| Crystal | Space group | Method | Calculated energy gap [eV] |
|---|---|---|---|
| RbVB2O6 | P2_1/c, #14 | HSE06 | 5.09 |
| In2AlN3 | P-3m1, #164 | HSE06 | 2.27 |